DFT results

Q: What does r2SCAN with HSE06 band edges give for Li on Zn's site in CuZn2AlS4 (I-42m) (remark: further charges may be stable)?
A: The 0–0 transition energy for electron capture starting from charge state 0 is 2.53 eV, the reorganization energy for electron capture by the q = 0 defect is 0.19 eV, the average vibrational quantum for electron capture by a centre of charge 0 is 36 meV, the Huang–Rhys factor (lower bound) for electron capture in the 0 charge state is 5.2, the classical energy barrier to non-radiative electron capture by the defect in charge state 0 is 7.40 eV and the luminescence band maximum for radiative capture of an electron by the defect with charge 0 is 2.35 eV.

Q: What does r2SCAN with HSE06 band edges give for N_S in SrB2S4 (P21/c, #14) (4e site (0.47, 0.2, 0.06))?
A: The 0–0 transition energy for electron capture starting from charge state 0 is 3.04 eV, the reorganization energy for electron capture by the q = 0 defect is 1.07 eV, the average vibrational quantum for electron capture by a centre of charge 0 is 55 meV, the classical energy barrier to non-radiative electron capture by the defect in charge state 0 is 0.90 eV, the luminescence band maximum for radiative capture of an electron by the defect with charge 0 is 1.97 eV and the 300 K emission peak width (FWHM) for capture of a CBM electron by the 0 charge state is 0.64 eV.

Q: What does r2SCAN+rVV10 with HSE06 band edges give for Vac_Dy in RbDyS2 (R-3m, #166) (remark: further charges may be stable)?
A: The 0–0 transition energy for electron capture starting from charge state -2 is 1.60 eV, the reorganization energy for electron capture by the q = -2 defect is 0.55 eV, the average vibrational quantum for electron capture by a centre of charge -2 is 22 meV, the Huang–Rhys factor (lower bound) for electron capture in the -2 charge state is 25.5, the classical energy barrier to non-radiative electron capture by the defect in charge state -2 is 0.49 eV and the luminescence band maximum for radiative capture of an electron by the defect with charge -2 is 1.04 eV.

Q: What does r2SCAN with HSE06 band edges give for Al_Ge in K3Ge(OH)S3·H2O (P-1, #2) (remark: further charges may be stable)?
A: The 0–0 transition energy for electron capture starting from charge state 0 is 2.52 eV, the reorganization energy for electron capture by the q = 0 defect is 1.12 eV, the average vibrational quantum for electron capture by a centre of charge 0 is 63 meV, the Huang–Rhys factor (lower bound) for electron capture in the 0 charge state is 17.7, the classical energy barrier to non-radiative electron capture by the defect in charge state 0 is 0.44 eV and the luminescence band maximum for radiative capture of an electron by the defect with charge 0 is 1.40 eV.

Task: estimate the r2SCAN+rVV10 with HSE06 band edges result for Vac_As in GeAsSe (C2/m, #12).
Answer: 0–0 transition energy for electron capture starting from charge state 0 0.75 eV, reorganization energy for electron capture by the q = 0 defect 0.48 eV, average vibrational quantum for electron capture by a centre of charge 0 14 meV, Huang–Rhys factor (lower bound) for electron capture in the 0 charge state 35.4 and classical energy barrier to non-radiative electron capture by the defect in charge state 0 0.04 eV

Task: estimate the r2SCAN with HSE06 band edges result for Mg_Ge in zincblende Ge0.5Si0.5 (F-43m, #216).
Answer: 0–0 transition energy for electron capture starting from charge state 0 0.71 eV, reorganization energy for electron capture by the q = 0 defect 0.09 eV, average vibrational quantum for electron capture by a centre of charge 0 37 meV, Huang–Rhys factor (lower bound) for electron capture in the 0 charge state 2.5, classical energy barrier to non-radiative electron capture by the defect in charge state 0 0.99 eV and luminescence band maximum for radiative capture of an electron by the defect with charge 0 0.61 eV

Task: estimate the r2SCAN+rVV10 with HSE06 band edges result for Fe_Al in Ag2Al2TeSe3 (C2, #5).
Answer: zero-phonon line (ZPL) for hole capture at q = -1 1.31 eV, lattice reorganization energy λ (h⁺ capture, initial q = -1) 0.12 eV, emission peak energy for radiative hole capture in charge state -1 1.19 eV and 300 K emission peak width (FWHM) for capture of a VBM hole by the -1 charge state 0.19 eV

Q: What does r2SCAN+rVV10 with HSE06 band edges give for Si_Ga in chalcopyrite AgGaTe2 (remark: further charges may be stable)?
A: The zero-phonon line (ZPL) for hole capture at q = -1 is 1.07 eV, the lattice reorganization energy λ (h⁺ capture, initial q = -1) is 0.60 eV, the emission peak energy for radiative hole capture in charge state -1 is 0.47 eV and the 300 K emission peak width (FWHM) for capture of a VBM hole by the -1 charge state is 0.42 eV.

Q: What does r2SCAN with HSE06 band edges give for Eu_Ba in BaAl4O7 (Pnma, #62)?
A: The 0–0 transition energy for electron capture starting from charge state +1 is 3.54 eV, the reorganization energy for electron capture by the q = +1 defect is 1.02 eV, the average vibrational quantum for electron capture by a centre of charge +1 is 57 meV, the Huang–Rhys factor (lower bound) for electron capture in the +1 charge state is 18.0 and the luminescence band maximum for radiative capture of an electron by the defect with charge +1 is 2.52 eV.

Task: estimate the r2SCAN+rVV10 with HSE06 band edges result for Mg vacancy in MgCdTeSe (R3m) (remark: further charges may be stable).
Answer: 0–0 transition energy for electron capture starting from charge state -1 1.25 eV

Q: What does r2SCAN with HSE06 band edges give for F_S in NaBS2 (R-3c, #167) (18e site (0.24, 0, 0.25))?
A: The zero-phonon line (ZPL) for hole capture at q = 0 is 2.52 eV, the lattice reorganization energy λ (h⁺ capture, initial q = 0) is 1.35 eV, the ⟨ħω⟩ (h⁺ capture, initial q = 0) is 61 meV, the classical hole capture barrier (q = 0) is 0.25 eV, the emission peak energy for radiative hole capture in charge state 0 is 1.16 eV and the 300 K emission peak width (FWHM) for capture of a VBM hole by the 0 charge state is 0.74 eV.

Q: What does r2SCAN+rVV10 with HSE06 band edges give for Sb_Al in ordered AlSb0.75As0.25 (P-43m, #215) (remark: further charges may be stable)?
A: The zero-phonon line (ZPL) for hole capture at q = 0 is 0.86 eV, the lattice reorganization energy λ (h⁺ capture, initial q = 0) is 0.11 eV, the ⟨ħω⟩ (h⁺ capture, initial q = 0) is 27 meV, the Huang–Rhys factor S (lower bound, hole capture, q = 0) is 4.0, the classical hole capture barrier (q = 0) is 1.35 eV and the emission peak energy for radiative hole capture in charge state 0 is 0.75 eV.

Task: estimate the r2SCAN+rVV10 with HSE06 band edges result for Vac_Te in ordered Cd0.5Zn0.5Te (P3m1, #156) (1b site (1/3, 2/3, 0.85)) (remark: further charges may be stable).
Answer: zero-phonon line (ZPL) for hole capture at q = -2 1.42 eV, lattice reorganization energy λ (h⁺ capture, initial q = -2) 0.26 eV, ⟨ħω⟩ (h⁺ capture, initial q = -2) 16 meV, Huang–Rhys factor S (lower bound, hole capture, q = -2) 15.6, classical hole capture barrier (q = -2) 1.30 eV and emission peak energy for radiative hole capture in charge state -2 1.16 eV

Task: estimate the r2SCAN+rVV10 with HSE06 band edges result for C_As in Ca2MgAs2 (Cmc21, #36) (4a (0, 0.18, 0.75)) (remark: further charges may be stable).
Answer: 0–0 transition energy for electron capture starting from charge state 0 1.37 eV, reorganization energy for electron capture by the q = 0 defect 0.35 eV, average vibrational quantum for electron capture by a centre of charge 0 26 meV, Huang–Rhys factor (lower bound) for electron capture in the 0 charge state 13.4, classical energy barrier to non-radiative electron capture by the defect in charge state 0 0.73 eV and luminescence band maximum for radiative capture of an electron by the defect with charge 0 1.01 eV

Task: estimate the r2SCAN+rVV10 with HSE06 band edges result for H_i in AuAlTe2 (Ibam, #72).
Answer: zero-phonon line (ZPL) for hole capture at q = 0 1.01 eV, lattice reorganization energy λ (h⁺ capture, initial q = 0) 0.10 eV, emission peak energy for radiative hole capture in charge state 0 0.91 eV and 300 K emission peak width (FWHM) for capture of a VBM hole by the 0 charge state 0.18 eV

Task: estimate the r2SCAN with HSE06 band edges result for O_i in CuNbO3 (P21/c, #14) (remark: further charges may be stable).
Answer: 0–0 transition energy for electron capture starting from charge state 0 1.07 eV, reorganization energy for electron capture by the q = 0 defect 0.26 eV, average vibrational quantum for electron capture by a centre of charge 0 46 meV and luminescence band maximum for radiative capture of an electron by the defect with charge 0 0.81 eV

Q: What does r2SCAN+rVV10 with HSE06 band edges give for Fe on Mg's site in CaMg2Bi2 (P-3m1)?
A: The zero-phonon line (ZPL) for hole capture at q = -1 is 0.59 eV, the lattice reorganization energy λ (h⁺ capture, initial q = -1) is 0.19 eV, the ⟨ħω⟩ (h⁺ capture, initial q = -1) is 20 meV, the Huang–Rhys factor S (lower bound, hole capture, q = -1) is 9.6, the classical hole capture barrier (q = -1) is 0.21 eV and the emission peak energy for radiative hole capture in charge state -1 is 0.40 eV.

Q: What does r2SCAN+rVV10 with HSE06 band edges give for N on Se's site in Ba2TeSe2 (I4/mmm)?
A: The 0–0 transition energy for electron capture starting from charge state 0 is 1.27 eV, the reorganization energy for electron capture by the q = 0 defect is 0.46 eV, the average vibrational quantum for electron capture by a centre of charge 0 is 28 meV, the Huang–Rhys factor (lower bound) for electron capture in the 0 charge state is 16.4, the classical energy barrier to non-radiative electron capture by the defect in charge state 0 is 0.35 eV and the luminescence band maximum for radiative capture of an electron by the defect with charge 0 is 0.81 eV.

Q: What does r2SCAN with HSE06 band edges give for Ti_i in m-HfO2?
A: The zero-phonon line (ZPL) for hole capture at q = +2 is 3.11 eV, the lattice reorganization energy λ (h⁺ capture, initial q = +2) is 0.85 eV, the ⟨ħω⟩ (h⁺ capture, initial q = +2) is 62 meV, the Huang–Rhys factor S (lower bound, hole capture, q = +2) is 13.8, the classical hole capture barrier (q = +2) is 1.50 eV and the emission peak energy for radiative hole capture in charge state +2 is 2.26 eV.

Task: estimate the r2SCAN with HSE06 band edges result for Vac_F in Ag2PO3F (C2/c, #15).
Answer: zero-phonon line (ZPL) for hole capture at q = 0 1.55 eV, lattice reorganization energy λ (h⁺ capture, initial q = 0) 0.68 eV, ⟨ħω⟩ (h⁺ capture, initial q = 0) 35 meV, classical hole capture barrier (q = 0) 0.28 eV, emission peak energy for radiative hole capture in charge state 0 0.87 eV and 300 K emission peak width (FWHM) for capture of a VBM hole by the 0 charge state 0.47 eV

Q: What does r2SCAN with HSE06 band edges give for N_Al in ordered Ga0.25Al0.75N (Pmn21, #31) (2a (0, 0.83, 0.5))?
A: The 0–0 transition energy for electron capture starting from charge state +1 is 2.58 eV, the reorganization energy for electron capture by the q = +1 defect is 0.77 eV, the average vibrational quantum for electron capture by a centre of charge +1 is 63 meV, the classical energy barrier to non-radiative electron capture by the defect in charge state +1 is 1.08 eV, the luminescence band maximum for radiative capture of an electron by the defect with charge +1 is 1.82 eV and the 300 K emission peak width (FWHM) for capture of a CBM electron by the +1 charge state is 0.57 eV.

Q: What does r2SCAN with HSE06 band edges give for Vac_Mo in scheelite-type BaMoO4 (I41/a, #88)?
A: The zero-phonon line (ZPL) for hole capture at q = 0 is 3.13 eV, the lattice reorganization energy λ (h⁺ capture, initial q = 0) is 1.60 eV, the emission peak energy for radiative hole capture in charge state 0 is 1.53 eV and the 300 K emission peak width (FWHM) for capture of a VBM hole by the 0 charge state is 0.82 eV.

Q: What does r2SCAN with HSE06 band edges give for Al vacancy in Al2CS (P-4m2) (remark: further charges may be stable)?
A: The 0–0 transition energy for electron capture starting from charge state +2 is 0.85 eV and the reorganization energy for electron capture by the q = +2 defect is 0.57 eV.

Q: What does r2SCAN+rVV10 with HSE06 band edges give for Nb on Ge's site in α-GeTe (R3m)?
A: The 0–0 transition energy for electron capture starting from charge state +1 is 0.54 eV, the reorganization energy for electron capture by the q = +1 defect is 0.10 eV, the luminescence band maximum for radiative capture of an electron by the defect with charge +1 is 0.44 eV and the 300 K emission peak width (FWHM) for capture of a CBM electron by the +1 charge state is 0.17 eV.